Calculations on Al2AsP (P3m1) with PET-OMat-S (machine-learned potential) yield a unit cell volume of 88.64 Å³, a number of formula units Z of 1 and a volume per atom of 22.16 Å³.
Calculations on Y3Pd3Zn8 (#71) with r²SCAN yield a unit-cell volume of 490.8 Å³ and a number of atoms in the cell of 28.